crystal & space group & case & theory & computed gap between filled and empty levels [eV] \\
\hline
ordered Cd₀.₅Hg₀.₂₅Zn₀.₂₅Te & R3m, No. 160 & - & optB88-vdW & 0.142 \\
Sn₂Si₅Ge₇ & I-4m2, No. 119 & In dopant on a Sn site, 1 of 4 replaced & GFN1-xTB (tight binding) & 0.000 \\